shandite-type Sn$_{2}$Ni$_{3}$S$_{2}$ (R-3m) by r²SCANh -> crystal density 7.02 g/cm3 [experiment: density = 6.97 g/cm³ (rhombohedral, calculated from X-ray cell)]
2H-molybdenum disulfide (P6$_{3}$/mmc) by r²SCAN+rVV10 -> crystal density 4.86 g/cm3, signed distance to the hull of all other phases (positive above) 5 meV per atom, cohesive energy (E$_{coh}$) 5.04 eV/atom [experiment: density = 4.9982 g/cm³ (molybdenite, 299 K, X-ray diffraction), cohesive energy = 5.13 eV per atom (heats of formation)]